Simulation summary

[r²SCAN+rVV10] MnSbTe4 (C2/m): exfoliation energy = 20.6 meV/Å², energy cost per atom of exfoliating a layer = 101 meV per atom, interlayer binding energy for an energetically more favourable stacking = 22.4 meV/Å², monolayer density of states at the Fermi level = 0.49 per eV per atom, monolayer work function = 5.05 eV
[r²SCAN+rVV10] Sb₂S₃ (P2₁/m): exfoliation energy = 23.9 meV/Å², energy cost per atom of exfoliating a layer = 109 meV per atom, ionization potential of the 2D sheet = 5.24 eV, electron affinity EEA of the free-standing monolayer = 3.94 eV
[r²SCAN+rVV10] Ti₂AsTe₆ (C2/m): exfoliation energy = 20.0 meV/Å², energy cost per atom of exfoliating a layer = 86 meV per atom, interlayer binding energy for an energetically more favourable stacking = 22.5 meV/Å², monolayer density of states at the Fermi level = 0.29 per eV per atom, monolayer work function = 5.23 eV
[r²SCAN+rVV10] C₈H₁₈Cd₂Cl₄N₂O₆ (P2₁/c): exfoliation energy = 31.8 meV/Å², energy cost per atom of exfoliating a layer = 41 meV per atom, ionization potential of the 2D sheet = 6.86 eV, electron affinity EEA of the free-standing monolayer = 2.16 eV, layer thickness z_max − z_min from atomic coordinates = 9.60 angstrom